We ran r2SCAN on Na3Ca2TeO6 (No. 12) and found that its formation energy is -2.1 eV/atom. We ran r2SCAN on Y6Ga2Al (No. 71) and found that its volume-normalized absorption cross section of a small nanosphere in water (400–700 nm) is 21 μm²/μm³ and its volume-normalized absorption cross section of a small nanosphere in water (700–1350 nm) is 5.2 μm²/μm³. We ran r2SCAN on Zr4Fe2In5 (P2/m) and found that its DOS at the Fermi level is 0.46 per eV per atom. When nitrogen incorporated on the oxygen sublattice in zinc(II) oxide (No. 186) (2b site (1/3, 2/3, 0.96)) is calculated with r²SCAN with HSE06 band edges (remark: further charges may be stable), the no. of unpaired electrons for defect charge 0 is 1 and the no. of unpaired electrons for defect charge -1 is 0.00. We ran HSE06 on TlN2F (No. 8) and found that its calculated minimum direct band gap is 4.34 eV, its calculated Eg (with SOC) is 3.92 eV and its calculated smallest direct gap including spin–orbit coupling (SOC) is 4.24 eV. We ran r2SCAN on the (102) surface plane of CuCd2GaTe4 (No. 82) and found that its surface formation energy is 0.3 J/m^2. When Cs2CrIF6 (No. 139) is calculated with HSE06, the maximum magnitude of the atomic-sphere moment μ(Cr) is 2.40 Bohr magnetons. We ran r2SCAN on MgCO3 (Pnma) and found that its elastic stiffness C44 is 95.7 GPa, its elastic stiffness C55 is 57.4 GPa and its elastic stiffness C66 is 50.0 GPa.